SrRhBi2 in Cmcm by DFT (r2SCAN) => volume of the unit cell 460.5 Å³, number of formula units Z 4
Y4IrPd3 in P4/mmm by DFT (r2SCAN) => volume of the unit cell 168.2 Å³, number of formula units Z 1
Nb4RuMo3 in P4/mmm by N12 => volume of the unit cell (Z = 1) 129.9 Å³, volume per atom 16.24 Å³
C14H18N3OP in Cmc21 by r2SCAN+rVV10 => volume of the unit cell 1311 Å³, number of atoms in the cell 148, volume per atom 8.860 Å³
CuScSnSe3 in C2/m by DFT (r2SCAN) => volume of the unit cell (24 atoms) 539.5 Å³
USi3 in Pm-3m by MACE-MPA-0 (a learned potential that was trained on PBE), at its own relaxed structure and not DFT's => volume of the unit cell (4 atoms) 65.32 Å³
Ca2ZrTiO6 in P4/mmm by SevenNet-0 (machine-learned potential) => volume of the unit cell 131.8 Å³, number of formula units Z 1
Ce2GeBr2 in P-3m1 by rev-vdW-DF2 => volume of the unit cell (5 atoms) 153.9 Å³